Computed values

Os2ReSn3Zr3 (space group #189) by r2SCAN => cell volume per atom 19 Å3/atom
SbSe2Tl (space group #160) by r2SCAN with spin-orbit coupling => Rashba parameter at the VBM (r2SCAN) 1.13 eV Å, valley splitting Δv of the valence band edge at the r²SCAN level 0.000 meV
Cu2InO4Sc (space group #164), (11-20) face, 8.1 Å thick film by LDA => calculated Eg (direct) 0.641 eV
BaSe3Ta (space group #194) by HSEsol => density 7.20 g/cm^3, energy relative to the most stable decomposition products 19 meV atom⁻¹